Computed values

compound & space group & method & result \\
\hline
trigonal Li2ThF6 & P321 & PBE0 & unit-cell volume 102.4 Å³; number of atoms in the cell 9; volume per atom 11.38 Å³ \\
tetragonal La-438 & I4/mmm & HSE06 & unit cell volume 408.4 Å³; number of formula units Z 2 \\